Simulation summary

Fr2 Hg3 S8 Sn2 in #2 was studied in r2SCAN+rVV10, where its shortest Hg–S bond length equals 2.35 Å, its shortest Sn–S bond length equals 2.39 Å and its shortest Fr–S bond length equals 3.62 Å. Ce3 O6 Rb2 in #12 was studied in r2SCAN+U, where its shortest Ce–O bond length equals 2.31 Å and its shortest Rb–O bond length equals 3.01 Å. Within r2SCAN, B1 La1 Se3 in #14 is found to have a shortest B–B bond length of 1.70 Å, a shortest B–Se bond length of 2.07 Å and a shortest La–Se bond length of 3.04 Å. Within r2SCAN, Mn5 Na1 Se8 in #8 is found to have a shortest Mn–Se bond length of 2.50 Å and a shortest Na–Se bond length of 3.22 Å. Within r2SCAN, Ba1 K2 O7 P2 in #155 is found to have a shortest P–O bond length of 1.52 Å, a shortest Ba–O bond length of 2.68 Å and a shortest K–O bond length of 2.70 Å. Al2 Au7 Zn2 in #44 was studied in r2SCAN, where its shortest Au–Zn bond length equals 2.57 Å and its shortest Au–Al bond length equals 2.65 Å. Within r2SCAN, α-eucryptite (LiAlSiO4) in R3 is found to have a shortest Si–O bond length of 1.62 Å, a shortest Al–O bond length of 1.75 Å and a shortest Li–O bond length of 1.94 Å. Within r2SCAN+rVV10, Pa1 Rb1 Se2 in #166 is found to have a shortest Pa–Se bond length of 2.93 Å and a shortest Rb–Se bond length of 3.38 Å.